* Cd2GeSiAs4 (space group #82), electron transport: HSE06 with spin–orbit coupling (S²σ/τ)_max at room temperature 3.6 ×10¹⁰ W/(m K² s), (S²σ/τ)_max at T = 600 K 13 ×10¹⁰ W/(m K² s), (S²σ/τ)_max at T = 900 K 27 ×10¹⁰ W/(m K² s)
* barium dioxide (space group #64), electron transport: r2SCAN with spin–orbit coupling (S²σ/τ)_max at room temperature 10 ×10¹⁰ W/(m K² s), (S²σ/τ)_max at T = 600 K 15 ×10¹⁰ W/(m K² s), (S²σ/τ)_max at T = 900 K 16 ×10¹⁰ W/(m K² s)
* SrAgAlF6 (space group P-31c), electrons: HSE06 with spin–orbit coupling (S²σ/τ)_max at room temperature 3.1 ×10¹⁰ W/(m K² s), (S²σ/τ)_max at T = 900 K 17 ×10¹⁰ W/(m K² s)
* CaSn5Te6 (space group C2/m), electrons: HSE06 with spin–orbit coupling largest ratio of power factor to scattering time at room temperature with a thermopower of at least 100 μV/K in magnitude 17 ×10¹⁰ W/(m K² s)
* MoS2 (space group P-6m2), electrons: HSE06 with spin–orbit coupling (S²σ/τ)_max at room temperature 17 ×10¹⁰ W/(m K² s), (S²σ/τ)_max at T = 600 K 51 ×10¹⁰ W/(m K² s), (S²σ/τ)_max at T = 900 K 84 ×10¹⁰ W/(m K² s)
* Rb2KInF6 (space group P21/c), electrons: HSE06 with spin–orbit coupling (S²σ/τ)_max at room temperature 3.1 ×10¹⁰ W/(m K² s), (S²σ/τ)_max at T = 600 K 8.6 ×10¹⁰ W/(m K² s), (S²σ/τ)_max at T = 900 K 16 ×10¹⁰ W/(m K² s)
* strontium zirconium trioxide (space group #74), electron transport: HSE06 with spin–orbit coupling (S²σ/τ)_max at room temperature 8.4 ×10¹⁰ W/(m K² s), (S²σ/τ)_max at T = 600 K 31 ×10¹⁰ W/(m K² s), (S²σ/τ)_max at T = 900 K 62 ×10¹⁰ W/(m K² s)
* Y3CuGeSe7 (space group #173), valence-band holes: HSE06 with spin–orbit coupling largest ratio of power factor to scattering time at room temperature with a thermopower of at least 100 μV/K in magnitude 4.0 ×10¹⁰ W/(m K² s)
* TlCuPS3 (space group #14), electron transport: r2SCAN with spin–orbit coupling (S²σ/τ)_max at room temperature 5.3 ×10¹⁰ W/(m K² s), (S²σ/τ)_max at T = 600 K 14 ×10¹⁰ W/(m K² s), (S²σ/τ)_max at T = 900 K 20 ×10¹⁰ W/(m K² s)
* LiSbS2 (space group #15), valence-band holes: r2SCAN with spin–orbit coupling (remark: The undoped crystal's own electrons and holes change the coefficient by 10 μV/K or more up to 10¹⁸ per cm³ at 600 K and up to 10¹⁹ at 900 K, and the second set's often at heavier doping and lower temperature too. Those values hang on the gap, and on giving electrons and holes the same relaxation time. r2SCAN usually makes a gap too narrow. HSE06 gives these bands a gap of 0.92 eV) largest ratio of power factor to scattering time at 600 K with a thermopower of at least 100 μV/K in magnitude 7.1 ×10¹⁰ W/(m K² s), largest ratio of power factor to scattering time at 900 K with a thermopower of at least 100 μV/K in magnitude 15 ×10¹⁰ W/(m K² s)
* TlBiS2 (space group R-3m), holes: HSE06 with spin–orbit coupling (S²σ/τ)_max at room temperature 11 ×10¹⁰ W/(m K² s), (S²σ/τ)_max at T = 600 K 40 ×10¹⁰ W/(m K² s), (S²σ/τ)_max at T = 900 K 81 ×10¹⁰ W/(m K² s)
* Sr2Bi2O5 (space group Pnma), holes: r2SCAN with spin–orbit coupling (S²σ/τ)_max at room temperature 12 ×10¹⁰ W/(m K² s), (S²σ/τ)_max at T = 600 K 28 ×10¹⁰ W/(m K² s), (S²σ/τ)_max at T = 900 K 36 ×10¹⁰ W/(m K² s)
* ordered Hf0.5Ti0.5O2 (space group #109), electron transport: r2SCAN with spin–orbit coupling (S²σ/τ)_max at room temperature 34 ×10¹⁰ W/(m K² s), (S²σ/τ)_max at T = 600 K 45 ×10¹⁰ W/(m K² s), (S²σ/τ)_max at T = 900 K 47 ×10¹⁰ W/(m K² s)
* CdGa4Sb4S (space group #160), valence-band holes: HSE06 with spin–orbit coupling largest ratio of power factor to scattering time at room temperature with a thermopower of at least 100 μV/K in magnitude 2.4 ×10¹⁰ W/(m K² s), largest ratio of power factor to scattering time at 600 K with a thermopower of at least 100 μV/K in magnitude 4.3 ×10¹⁰ W/(m K² s), largest ratio of power factor to scattering time at 900 K with a thermopower of at least 100 μV/K in magnitude 14 ×10¹⁰ W/(m K² s)
* Ba2ScInS5 (space group #36), electron transport: r2SCAN with spin–orbit coupling (S²σ/τ)_max at room temperature 4.7 ×10¹⁰ W/(m K² s), (S²σ/τ)_max at T = 600 K 13 ×10¹⁰ W/(m K² s), (S²σ/τ)_max at T = 900 K 21 ×10¹⁰ W/(m K² s)
* Sc2Te3 (space group C2/m), electrons: r2SCAN with spin–orbit coupling (remark: The undoped crystal's own electrons and holes change the coefficient by 10 μV/K or more up to 10²⁰ per cm³ at 300 K, up to 10²⁰ at 600 K and up to 10²⁰ at 900 K, and the second set's often at heavier doping and lower temperature too. Those values hang on the overlap, and on giving electrons and holes the same relaxation time. r2SCAN can close a real gap. HSE06 gives these bands a gap of 0.22 eV) largest ratio of power factor to scattering time at room temperature with a thermopower of at least 100 μV/K in magnitude 10 ×10¹⁰ W/(m K² s)
* AgBi2Se3Cl (space group P21/m), electrons: r2SCAN with spin–orbit coupling (remark: The undoped crystal's own electrons and holes change the coefficient by 10 μV/K or more up to 10¹⁸ per cm³ at 600 K and up to 10¹⁹ at 900 K, and the second set's often at heavier doping and lower temperature too. Those values, of which some even have their sign reversed, hang on the gap, and on giving electrons and holes the same relaxation time. r2SCAN usually makes a gap too narrow. HSE06 gives these bands a gap of 0.81 eV) (S²σ/τ)_max at room temperature 8.0 ×10¹⁰ W/(m K² s), (S²σ/τ)_max at T = 600 K 18 ×10¹⁰ W/(m K² s), (S²σ/τ)_max at T = 900 K 26 ×10¹⁰ W/(m K² s)
* HoRh3C (space group #221), electron transport: HSE06 (S²σ/τ)_max at room temperature 1.4 ×10¹⁰ W/(m K² s), (S²σ/τ)_max at T = 600 K 4.2 ×10¹⁰ W/(m K² s), (S²σ/τ)_max at T = 900 K 3.5 ×10¹⁰ W/(m K² s)
* KSe3 (space group #5), electron transport: HSE06 with spin–orbit coupling largest ratio of power factor to scattering time at room temperature with a thermopower of at least 100 μV/K in magnitude 11 ×10¹⁰ W/(m K² s)
* BiScSe3 (space group #11), valence-band holes: HSE06 with spin–orbit coupling (S²σ/τ)_max at room temperature 5.6 ×10¹⁰ W/(m K² s), (S²σ/τ)_max at T = 600 K 11 ×10¹⁰ W/(m K² s), (S²σ/τ)_max at T = 900 K 17 ×10¹⁰ W/(m K² s)
* CuAu-ordered GaAs0.5P0.5 (space group #115), electron transport: r2SCAN with spin–orbit coupling (S²σ/τ)_max at room temperature 20 ×10¹⁰ W/(m K² s), (S²σ/τ)_max at T = 600 K 69 ×10¹⁰ W/(m K² s), (S²σ/τ)_max at T = 900 K 140 ×10¹⁰ W/(m K² s)
* AgGe2As3 (space group Cc), holes: r2SCAN with spin–orbit coupling (remark: The undoped crystal's own electrons and holes change the coefficient by 10 μV/K or more up to 10²⁰ per cm³ at 300 K, up to 10²⁰ at 600 K and up to 10²¹ at 900 K, and the second set's often at heavier doping and lower temperature too. Those values, of which some even have their sign reversed, hang on the overlap, and on giving electrons and holes the same relaxation time. r2SCAN can close a real gap. HSE06 gives these bands no gap) (S²σ/τ)_max at room temperature 1.7 ×10¹⁰ W/(m K² s), (S²σ/τ)_max at T = 600 K 6.8 ×10¹⁰ W/(m K² s), (S²σ/τ)_max at T = 900 K 12 ×10¹⁰ W/(m K² s)
* silver orthothiophosphate (space group #218), electron transport: HSE06 with spin–orbit coupling (S²σ/τ)_max at room temperature 2.0 ×10¹⁰ W/(m K² s), (S²σ/τ)_max at T = 600 K 5.4 ×10¹⁰ W/(m K² s), (S²σ/τ)_max at T = 900 K 13 ×10¹⁰ W/(m K² s)
* ordered ZnSe0.5S0.5 (space group #115), valence-band holes: r2SCAN with spin–orbit coupling (S²σ/τ)_max at room temperature 9.9 ×10¹⁰ W/(m K² s), (S²σ/τ)_max at T = 600 K 36 ×10¹⁰ W/(m K² s), (S²σ/τ)_max at T = 900 K 70 ×10¹⁰ W/(m K² s)